compound  space group  case  method  remark  surface energy [J/m2]
Pt4PdS5  Cccm  (010) face  DFT (r2SCAN)  may be polar  1.34
Al2TiO5 (aluminum titanate)  Cc  (11-2) face  DFT (r2SCAN)  -  1.59
TaZrPbTlO6  R3m  (11-26) face  DFT (r2SCAN)  -  0.88
SiTe2O8  C2  (100) face  DFT (r2SCAN)  -  1.26